DFT results

Mg2RhZn6 intermetallic (No. 164); r2SCAN meta-GGA; cell volume V: 143.8 Å³; number of atoms in the cell: 9; volume per atom: 15.98 Å³
MgTlBiCl6 (magnesium thallium bismuth chloride) (No. 149); rVV10+SOC (remark: doubtful: it relaxed to a cell whose proportions differ from the given one's by over 8%); cell volume V: 272.2 Å³; number of atoms in the cell: 9; volume per atom: 30.24 Å³
Al7NSb6 (I-4m2); HSE06 hybrid DFT; unit cell volume (Z = 2): 713.4 Å³; volume per atom: 25.48 Å³
zinc blende CdSe; Stillinger-Weber (force field); unit-cell volume (8 atoms): 221.4 Å³
Cd2Al (I4/mmm); DFT-LDA; volume of the unit cell (6 atoms): 114.4 Å³; volume per atom: 19.06 Å³
InNbCu4 intermetallic (No. 216); r2SCAN-L (remark: doubtful); unit cell volume: 340.8 Å³; number of formula units Z: 4
Ce2Mn2Cu6Al9 intermetallic (No. 166); r2SCAN meta-GGA; unit cell volume (hexagonal axes): 892.1 Å³; number of atoms in the cell: 57
KRb3Sr4Bi4 intermetallic (No. 107); HSE06 hybrid DFT; volume of the conventional unit cell: 1147 Å³; number of formula units Z: 2; volume per atom: 47.77 Å³